First-principles data

| Crystal | Symmetry | Case | Theory | Result |
|---|---|---|---|---|
| Np1 O6 Sr1 Y1 | P-31c | - | DFT-r2SCAN | energy above hull 96 meV/atom; cohesive energy 6.21 eV/atom; density 5.81 g/cm³; formation energy with spin-orbit coupling -3.225 eV/atom |
| Hf2 S3 Se1 | P21/m | isolated sheet, 1 monolayer | r²SCAN+D3(BJ) | cleavage energy 0.32 J/m2 |
| TaNbSi3C5 | P3m1 | -1% uniaxial strain along [1-100] | DFT-PBEsol | volume 11.8 Å³/atom |
| SrYAgS3 | C2/m | holes | HSE06 with spin–orbit coupling | Seebeck coefficient at 300 K (doping 1e+18 per cm³) 506 μV/K; Seebeck coefficient at 300 K (doping 1e+19 per cm³) 310 μV/K; Seebeck coefficient at 300 K (doping 1e+20 per cm³) 124 μV/K; Seebeck coefficient at 300 K (doping 1e+21 per cm³) 10 μV/K |
| Nd4Zn12PbSnGe4 | Pmm2 | - | DFT-r2SCAN | shear modulus 37 GPa; Young's modulus 94 GPa |
| rock salt VC | - | - | DFT-r2SCAN | bulk modulus 323 GPa |
| Ca2 H7 K3 | I4/mmm | - | DFT-r2SCAN | distance to the next valence band 0.01 eV |
| Ce1 Cl8 K1 Rb2 | P-1 | - | DFT-HSE06 | sizes of the largest moments within atomic spheres (Cl) 0.41 μB |
| W3P | I-42m | - | DFT-r2SCAN | mean Bader basin volume (W) 14.7 Å³; mean Bader basin volume (P) 14.1 Å³ |
| SrCaGe(001)/rhombohedral Al2O3(0001) interface | - | - | r²SCAN+rVV10 with HSE06 band edges | valence offset (film less substrate) 6.23 eV; conduction offset (film less substrate) -1.11 eV |
| Sr2VN3 | C2/c | - | DFT-r2SCAN | distance to the next valence band 0.00 eV |
| Au2 Ca3 Sb1 | P-3m1 | - | DFT-r2SCAN | unscreened plasma energy of free electrons 2.63 eV; least unscreened plasma energy over polarisations 1.97 eV; lowest plasmon 11.83 eV; plasmonic quality −ε1/ε2 at 633 nm 0.15; sunlight absorbed by an opaque piece 47 %; daylight through a 10 nm film 34 % |